DFT results

La3ZnAlS7 (lanthanum zinc aluminum sulfide) (P6_3), at 300 K by DFT (r2SCAN) -> median free path (heat carriers) 36 nm, median speed (heat carriers) 2.4 km/s, median lifetime (heat carriers) 13 ps
SrAlB3O7 (Cmme), (010)-oriented surface, top layer SrO, then B, from the bulk band edges by DFT (r2SCAN) -> surface ionization energy 4.8 eV